DFT results

Task: estimate the r²SCAN+rVV10 result for KAlH2F2 [Pc].
Answer: cell volume V (12 atoms) 144.7 Å³

Task: estimate the r²SCAN+rVV10 result for wurtzite-derived magnesium germanium nitride.
Answer: cell volume V (16 atoms) 186.7 Å³

Task: estimate the PET-MAD-S 1.6 (machine-learned potential) result for rhombohedral ordered ZnS0.5Se0.5 [R3m, no. 160].
Answer: cell volume V (hexagonal axes, 12 atoms) 253.5 Å³

Task: estimate the r²SCAN+rVV10 result for monoclinic strontium calcium lead sulfide (SrCa2Pb4S7) [C2/m, no. 12].
Answer: cell volume V 716.2 Å³ and number of atoms in the cell 28

Task: estimate the GGA-PBEsol result for AuInAl [F-43m].
Answer: cell volume V (Z = 4) 247.4 Å³

Task: estimate the r²SCAN result for Y3Ir2Ga9 [Immm].
Answer: cell volume V (Z = 2) 493.1 Å³

Task: estimate the r²SCAN result for orthorhombic scandium gallium arsenide (Sc2GaAs) [Cmcm, no. 63].
Answer: cell volume V 326.1 Å³, number of atoms in the cell 16 and volume per atom 20.38 Å³

Q: What does r²SCAN give for tetragonal MgAl2SiN4 [I-42m, no. 121]?
A: The cell volume V is 167.8 Å³ and the number of atoms in the cell is 16.

Q: What does DFT-LDA give for monoclinic ruthenium cobalt platinum silicide (Ru2CoPtSi8) [P2/m, no. 10]?
A: The cell volume V (Z = 1) is 171.9 Å³ and the volume per atom is 14.32 Å³.

Q: What does GGA-PBEsol give for tetragonal barium tin phosphide (Ba4SnP) [P4/mmm, no. 123]?
A: The cell volume V (6 atoms) is 245.3 Å³ and the volume per atom is 40.88 Å³.

Q: What does GGA-PBEsol give for Ac4N2Se3 [C2/m]?
A: The cell volume V is 492.7 Å³ and the number of atoms in the cell is 18.

Task: estimate the HSE result for orthorhombic yttrium indium oxide [Pnma, no. 62].
Answer: cell volume V 257.6 Å³ and number of formula units Z 4

Task: estimate the MACE-MPA-0 (machine-learned potential) result for orthorhombic strontium tin titanium oxide (Sr2SnTiO6) [Pmm2, no. 25].
Answer: cell volume V 131.3 Å³ and number of atoms in the cell 10

Q: What does PET-OMat-S (machine-learned potential) give for monoclinic AcLaTl2Te3Se [C2/m, no. 12]?
A: The cell volume V (32 atoms) is 1235 Å³ and the volume per atom is 38.58 Å³.

Task: estimate the r²SCAN result for Sc4Co3Ni [P4/mmm].
Answer: cell volume V (8 atoms) 125.0 Å³ and volume per atom 15.63 Å³

Task: estimate the rVV10 result for hexagonal AlBN2 [P-6m2, no. 187].
Answer: cell volume V 46.88 Å³ and number of formula units Z 1